DFT results

| Compound | Symmetry | Theory | Result |
|---|---|---|---|
| AgGa | Pnma | DFT (r2SCAN) | EFG tensor eigenvalue V_zz for Ag -4.19 ×10²¹ V/m²; quadrupole asymmetry parameter for silver 0.27; EFG tensor eigenvalue V_zz for Ga -4.52 ×10²¹ V/m²; quadrupole asymmetry parameter for gallium 0.67; magnitude of C_Q(Ga) 18.7 MHz; highest Ga NQR frequency 10.0 MHz |
| Ti3NbB4 | Amm2 | DFT (r2SCAN) | EFG tensor eigenvalue V_zz for Nb -3.87 ×10²¹ V/m²; quadrupole asymmetry parameter for niobium 0.96; magnitude of C_Q(Nb) 29.9 MHz; highest Nb NQR frequency 4.60 MHz |
| rhombohedral NaPu₂Br₆ | R3, no. 146 | r²SCAN+U | EFG tensor eigenvalue V_zz for Na 0.039 ×10²¹ V/m²; quadrupole asymmetry parameter for sodium 0.47; magnitude of C_Q(Na) 0.099 MHz; highest Na NQR frequency 0.051 MHz |
| VPd14Sn | P4/mmm | DFT (r2SCAN) | EFG tensor eigenvalue V_zz for V -1.20 ×10²¹ V/m²; quadrupole asymmetry parameter for vanadium 0.00; magnitude of C_Q(V) 1.51 MHz; highest V NQR frequency 0.324 MHz; EFG tensor eigenvalue V_zz for Sn -2.03 ×10²¹ V/m²; quadrupole asymmetry parameter for tin 0.00 |
| tetragonal Y₂Rh₅Al₂Sn | P4/mbm, no. 127 | DFT (r2SCAN) | EFG tensor eigenvalue V_zz for Sn 7.35 ×10²¹ V/m²; quadrupole asymmetry parameter for tin 0.00 |
| rhombohedral CH₃O₄PZn | R3̄, no. 148 | r²SCAN+rVV10 | EFG tensor eigenvalue V_zz for Zn 3.23 ×10²¹ V/m²; quadrupole asymmetry parameter for zinc 0.58; magnitude of C_Q(Zn) 9.53 MHz; highest Zn NQR frequency 2.70 MHz; EFG tensor eigenvalue V_zz for C 4.31 ×10²¹ V/m²; quadrupole asymmetry parameter for carbon 0.18 |
| orthorhombic LaRu₂AsN | Cmcm, no. 63 | DFT (r2SCAN) | EFG tensor eigenvalue V_zz for N -1.59 ×10²¹ V/m²; quadrupole asymmetry parameter for nitrogen 0.65; magnitude of C_Q(N) 0.786 MHz; highest N NQR frequency 0.718 MHz |
| trigonal AgNiRuF₆ | P3̄1c, no. 163 | r²SCAN+U | EFG tensor eigenvalue V_zz for Ag -2.98 ×10²¹ V/m²; quadrupole asymmetry parameter for silver 0.00; EFG tensor eigenvalue V_zz for Ni 0.31 ×10²¹ V/m²; quadrupole asymmetry parameter for nickel 0.00; magnitude of C_Q(Ni) 1.20 MHz; highest Ni NQR frequency 0.601 MHz |
| cubic Fr₂YbAgCl₆ | Fm3̄m, no. 225 | r²SCAN+rVV10 | EFG tensor eigenvalue V_zz for Fr -0.132 ×10²¹ V/m²; quadrupole asymmetry parameter for francium 0.00; EFG tensor eigenvalue V_zz for Ag -0.48 ×10²¹ V/m²; quadrupole asymmetry parameter for silver 0.00; EFG tensor eigenvalue V_zz for Cl 7.29 ×10²¹ V/m²; quadrupole asymmetry parameter for chlorine 0.06 |
| cubic CuGaCr₄Se₈ | F4̄3m, no. 216 | DFT (r2SCAN) | EFG tensor eigenvalue V_zz for Cu 0.00 ×10²¹ V/m²; EFG tensor eigenvalue V_zz for Ga 0.00 ×10²¹ V/m²; EFG tensor eigenvalue V_zz for Cr -0.92 ×10²¹ V/m²; quadrupole asymmetry parameter for chromium 0.00; magnitude of C_Q(Cr) 3.32 MHz; highest Cr NQR frequency 1.66 MHz |
| monoclinic K₂Tl₂MnO₆ | C2/m, no. 12 | DFT (r2SCAN) | EFG tensor eigenvalue V_zz for Mn -0.40 ×10²¹ V/m²; quadrupole asymmetry parameter for manganese 0.59; magnitude of C_Q(Mn) 3.21 MHz; highest Mn NQR frequency 0.911 MHz |
| trigonal TiGeMoO₆ | P3̄1c, no. 163 | r²SCAN+U | EFG tensor eigenvalue V_zz for O 6.67 ×10²¹ V/m²; quadrupole asymmetry parameter for oxygen 0.70; magnitude of C_Q(O) 4.13 MHz; highest O NQR frequency 1.15 MHz |